First-principles data

compound & symmetry & functional & cell volume [Å³] & number of formula units Z \\
\hline
tetragonal CdB$_{2}$O$_{4}$ & I4/m, #87 & r²SCAN & 142.6 & 2 \\